Computed values

- Sr<sub>2</sub>LaPd<sub>4</sub>Sn<sub>3</sub> (P-4m2, tetragonal): r²SCAN L* 75, colour parameter a* -2, CIELAB b* 6, C* (CIELAB color) 7
- Ti2GaBiS6 (P2_1/m): HSE calculated energy band gap 1.02 eV
- La2Cu3Zn (Fmmm): r²SCAN mean La Bader volume 23.1 Å³, mean Cu Bader volume 20.2 Å³, mean Zn Bader volume 20.3 Å³
- Sr<sub>3</sub>Pd<sub>4</sub>Ge<sub>2</sub> (C2/m, monoclinic): r²SCAN bulk modulus 56 GPa
- Mn17S18 (R-3m): r²SCAN μ<sub>0M</sub> 0.068 T, P(E<sub>F</sub>) 48 %
- PdAuF5 (C2/c): r²SCAN total magnetic moment per atom 0.00 μB per atom
- Ti<sub>2</sub>MnCoIr<sub>2</sub>Al<sub>2</sub> (P-4m2, tetragonal): r²SCAN calculated band gap with SOC 0.00 eV
- CaRuRhAs<sub>2</sub> (I-4m2, tetragonal): HSE (remark: without LO-TO splitting) ω<sub>max</sub>(Γ) 268 cm-1
- CaRuO<sub>4</sub> (Pbcn, orthorhombic): r²SCAN phonon cut-off frequency ν<sub>max</sub> 829 cm-1, average phonon frequency 359 cm-1, Debye temperature θ<sub>D</sub> from the average phonon frequency 688 K, largest gap in the vibrational density of states (VDOS) 125 cm-1, ZPE 66.7 meV/atom, specific isochoric heat capacity c<sub>v</sub> at T = 298 K 0.556 J/g·K
- CsAcPdO<sub>3</sub> (C2/m, monoclinic): r²SCAN heat of formation -2.12 eV atom⁻¹
- α-elemental chromium: PBE0 spin moment at the Cr site 3.18 Bohr magnetons [experiment: ordered moment 0.4 μB (bcc, for Cr, approximate)]
- Sr2YTaO6 (P21/c), (001) surface, ending in 2 O over YTa, from the bulk band edges: HSE surface electron affinity χ 1.10 eV